rhombohedral BaMg2(AsO4)2 (No. 148) by DFT (r2SCAN) -> bulk modulus B 65 GPa
monoclinic Bi3CrSe6 (No. 11) by r2SCAN+rVV10 -> bulk modulus B 37 GPa
monoclinic La2Mg3Pt2Al (No. 8) by DFT (r2SCAN) -> bulk modulus B 69 GPa
monoclinic NiInTiSe3 (No. 11) by DFT (r2SCAN) -> bulk modulus B 37 GPa
orthorhombic WCrB (No. 62) by DFT (r2SCAN) -> bulk modulus B 336 GPa
tetragonal Cu5Al4 (No. 139) by DFT (r2SCAN) -> bulk modulus B 133 GPa
rhombohedral Ti2SiN (No. 166) by DFT (PBEsol) -> bulk modulus B 183 GPa
orthorhombic TiGeTe4 (No. 36) by r2SCAN+rVV10 -> bulk modulus B 29 GPa
orthorhombic Y4FeGe8 (No. 25) by DFT (r2SCAN) -> bulk modulus B 79 GPa
tetragonal GdV2O4 (No. 141) by DFT (r2SCAN) -> bulk modulus B 178 GPa
double perovskite Ca3TeO6 by DFT (r2SCAN) -> bulk modulus B 126 GPa
rhombohedral Tb7CoI12 (No. 148) by r2SCAN+rVV10 -> bulk modulus B 22 GPa
SmCoGe (Pnma) by DFT (r2SCAN) -> bulk modulus B 67 GPa
kaliochalcite (KCu2H3S2O10) by DFT (r2SCAN) -> bulk modulus B 55 GPa
tetragonal Rh3SnB (No. 127) by DFT (r2SCAN) -> bulk modulus B 217 GPa
tetragonal K2PdF5 (No. 123) by r2SCAN+rVV10 -> bulk modulus B 29 GPa